Computed values

[r2SCAN+rVV10] Pb4OSe3 in P4/nmm: total spin moment = 0.00 μB per formula unit
[r2SCAN+U] CsCoFeO4 in R3: total spin moment = 0.00 μB per formula unit
[r2SCAN meta-GGA] orthorhombic ZrSn₂O₆ in No. 58: total spin moment = 0.00 μB per formula unit
[r2SCAN+U] tetragonal Sr₂FeMoO₆ in No. 87: total spin moment = 4.0 μB per formula unit
[r2SCAN+rVV10] monoclinic TlS in No. 14: total spin moment = 0.00 μB per formula unit
[rev-vdW-DF2] monoclinic NiIrCl₆ in No. 5: total spin moment = 0.97 μB per formula unit
[r2SCAN meta-GGA] trigonal Sc₂Pd₃PtGa₂ in No. 156: total spin moment = 0.00 μB per formula unit
[PBEsol+SOC] tetragonal Y₃Co₂Ga in No. 123 (remark: other calculations of this phase find no net moment): total spin moment = 0.98 μB per formula unit
[r2SCAN meta-GGA] rhombohedral NaVN₂ in No. 155: total spin moment = 0.00 μB per formula unit
[r2SCAN meta-GGA] orthorhombic HfSnTe₃ in No. 70: total spin moment = 0.00 μB per formula unit
[DFT (PBEsol)] rhombohedral RhCo₄ in No. 166 (remark: another spin order may be lower): total spin moment = 7.19 μB per formula unit
[r2SCAN+rVV10] orthorhombic Lu₄In₂Se₇ in No. 65: total spin moment = 0.00 μB per formula unit
[AM05] trigonal Mn₂BiCl in No. 156: total spin moment = 0.00 μB per formula unit
[r2SCAN+U] orthorhombic FeScMoO₄ in No. 74: total spin moment = 0.00 μB per formula unit
[BLYP] Mo3Co in Pm-3n: total spin moment = 1.18 μB per formula unit
[DFT (PBEsol)] C14 TiFe₂ (remark: doubtful): total spin moment = 2.70 μB per formula unit